Calculated properties

DFT (r2SCAN) run on ordered V2In0.5Al0.5 (space group P4/mmm) finished: L* = 78, CIELAB a* (+ red, − green) = -1, b* = -1, chroma (C*_ab) = 1